First-principles data

Task: estimate the r2SCAN result for Hf7Ta4Co8 [No. 139].
Answer: unit cell volume (Z = 2) 612.9 Å³

Q: What does PBE give for Pd [Fm-3m]?
A: The unit cell volume is 61.22 Å³ and the number of atoms in the cell is 4.

Task: estimate the GFN1-xTB (tight binding) result for 6H-SiC.
Answer: unit cell volume (12 atoms) 135.4 Å³

Q: What does MACE-MPA-0 (machine-learned potential) give for SbNbSe4 [No. 65]?
A: The unit cell volume (Z = 2) is 330.8 Å³ and the volume per atom is 27.57 Å³.